Compound; Space group; Case; Method; Enthalpy of solution of Pa substituting for Mo [eV]; Solution energy of Pa on the Mo site at saturation [eV]; Pa_Mo defect relaxation volume ΔV_rel [Å3]; Solute–vacancy binding energy of Pa substituting for Mo [eV]
Mo; Im-3m; dilute Pa solute; r²SCAN; 0.95; 0.95; 6.4; 0.77